Cu3In3O8 [C2/m] by r2SCAN → density 6.56 g/cm³, energy above competing phases 118 meV/atom, cohesive energy 4.18 eV/atom, states at Fermi level 0.10 per eV per atom
CaAuIn [Pnma] by r2SCAN → unscreened plasma energy of free electrons 3.87 eV, least unscreened plasma energy over polarisations 3.19 eV, lowest plasmon 11.64 eV, sunlight absorbed by an opaque piece 38 %, daylight through a 10 nm film 23 %, width of hyperbolic range 0.00 eV
ordered VW0.5Mo0.5 [F-43m] by r2SCAN → unscreened plasma energy of free electrons 7.23 eV, lowest plasmon 10.94 eV, plasmonic quality −ε1/ε2 at 633 nm 0.00, sunlight absorbed by an opaque piece 35 %, daylight through a 10 nm film 16 %, mean interband ε2 from 800 to 2500 nm 32
BaTeO4 [P2_1/c] by r2SCAN → rms displacement along one axis at 0 K (Ba) 0.039 Å, rms displacement along one axis at 0 K (Te) 0.032 Å, rms displacement along one axis at 0 K (O) 0.060 Å
chalcopyrite CaGeN2(102) surface by r2SCAN+rVV10 → surface energy 1.80 J/m2
MnTaWO6 [P4_2nm] by r2SCAN+U → net magnetic moment 0.00 μB/atom
Au(111) [Fm-3m]/In4Te3(010) [Pnnm] by r2SCAN+rVV10 (remark: this method failed a lab check: work of separation) → work of separation 0.715 J/m²
ScTaCoRu [P4mm] by r2SCAN → interband ε2 (3 eV) 21, interband ε2 (5 eV) 14
YNiBC [P4/nmm] by r2SCAN → plasma frequency 3.37 eV, rms Fermi velocity 5.71 ×10⁵ m/s, resistivity times mean free path 26.4 ×10⁻¹⁶ Ω m², lowest plasma frequency 3.26 eV, highest plasma frequency 3.43 eV, resistivity times mean free path along best axis 26.4 ×10⁻¹⁶ Ω m²
SrSn2As2(0001) [R-3m]/MoO2(100) [P4_2/mnm], lattice match 2 by r2SCAN+rVV10 → work of separation 0.391 J/m², shortest distance across 2.72 Å, contact potential -2.40 eV
SrCoO3 [Pna21] by HSE06 → calculated least direct gap 2.95 eV
PbCl2-type ThS2 [Pnma], holes by HSE06 + SOC → Seebeck coefficient at 600 K (doping 1e+18 per cm³) 606 μV/K, Seebeck coefficient at 600 K (doping 1e+19 per cm³) 411 μV/K, Seebeck coefficient at 600 K (doping 1e+20 per cm³) 240 μV/K, Seebeck coefficient at 600 K (doping 1e+21 per cm³) 107 μV/K
BiPCl [C2/m] by r2SCAN+rVV10 → hole mass (at 2° from a) 0.31 m_e, hole mass (along b) 1.2 m_e, hole mass (at 2° from the normal to the ab plane) 1.7 m_e
GaSbO3 [R-3] by r2SCAN+rVV10 → quadrupole coupling size (Sb) 465 MHz, highest NQR line (Sb) 140 MHz, field gradient Vzz (O) 8.70 ×10²¹ V/m², field gradient's asymmetry (O) 0.91, quadrupole coupling size (O) 5.39 MHz, highest NQR line (O) 1.45 MHz
Ba6Au3Bi [P2_1/m] by r2SCAN → electrons per atom (filled shells, Ba 5p) 6.0, band centre from the Fermi level (filled shells, Ba 5p) -14.51 eV, electrons per atom (filled shells, Au 5d) 9.9, band centre from the Fermi level (filled shells, Au 5d) -4.77 eV, electrons per atom (filled shells, Bi 6s) 1.9, band centre from the Fermi level (filled shells, Bi 6s) -10.27 eV
IrZn8, (100) film, about 8 Å thick ({110} on the underlying cubic axes), with Hg for the outermost Zn by HSE06 → work function 4.25 eV
Ba5(PO4)3Cl [P6_3/m] by r2SCAN → mean electron effective mass 0.90 m_e
FeNbSe2 [P2_1/c] by r2SCAN+rVV10 → largest spin moment within a sphere 2.54 μB, best other order less best altermagnet -116 meV per magnetic atom
trigonal Te [P3_121], Br on a lattice site by HSE06 → transition level above valence band (+1/0) 0.52 eV, transition level above valence band (0/-1) 0.59 eV
β-Al0.25Ga1.75O3/β-Al0.5In0.5GaO3 on β-Al0.25Ga1.75O3(010) by a dielectric-dependent hybrid + SOC → electron barrier from the first layer into the second -0.392 eV, calculated first layer's gap 5.310 eV, calculated second layer's gap 4.691 eV
Y12ScIn3 [P4/mmm] by r2SCAN → states at the Fermi level 0.83 per eV per atom
SrRhCd2(170) surface [Cmcm] by r2SCAN → surface energy 0.76 J/m2
Ir(111) [Fm-3m]/BN(0001) [P6_3/mmc] by r2SCAN+rVV10 (remark: this method failed a lab check: work of separation) → work of separation 0.56 J/m²
Cd2Zn3S2Se3 [Imm2], -0.75% [010] uniaxial strain by r2SCAN → volume 23.6 Å³/atom
GeTa2Te4 [P2_1/c] by r2SCAN+rVV10 → field gradient Vzz (Ge) -21.3 ×10²¹ V/m², field gradient's asymmetry (Ge) 0.63, quadrupole coupling size (Ge) 101 MHz, highest NQR line (Ge) 16.2 MHz
Cd2Zn4S3Te3 [P3m1] by PET-OMAD-S (machine-learned potential) → shear modulus (Hill average) 20.79 GPa, Young's modulus (Hill average) 55.29 GPa, elastic constant C11 81.52 GPa, elastic constant C12 40.35 GPa, elastic constant C13 35.01 GPa, elastic constant C33 105.6 GPa
K3MgCoBiO6 [C2] by HSE06 → lowest optical phonon at the zone centre (negative if imaginary) 108.2 cm⁻¹
Y2SnN [P6_3/mmc] by r2SCAN → plasma frequency 3.87 eV, rms Fermi velocity 6.51 ×10⁵ m/s, resistivity times mean free path 22.3 ×10⁻¹⁶ Ω m², lowest plasma frequency 1.77 eV, highest plasma frequency 4.57 eV, resistivity times mean free path along best axis 16.0 ×10⁻¹⁶ Ω m²
Nb2Ni3Si Laves phase, neutral Nb antisite on the Ni site, supercell size: 36 atoms, reference: pure elements by PBEsol → formation energy 0.81 eV
Pd4Pt5Bi(116) surface [I4/mmm] by r2SCAN+rVV10 → surface energy 1.84 J/m2
h-BN, N-site Si by HSE06 → zero phonon line (electron capture at charge 0) 2.59 eV, relaxation energy (electron capture at charge 0) 0.65 eV, emission peak if radiative (electron capture at charge 0) 1.94 eV, emission width at 300 K (electron capture at charge 0) 0.61 eV
Au2InSb [P-6m2] by r2SCAN → plasma frequency 6.35 eV, rms Fermi velocity 10.5 ×10⁵ m/s, resistivity times mean free path 13.3 ×10⁻¹⁶ Ω m², lowest plasma frequency 5.73 eV, highest plasma frequency 6.64 eV, resistivity times mean free path along best axis 12.3 ×10⁻¹⁶ Ω m²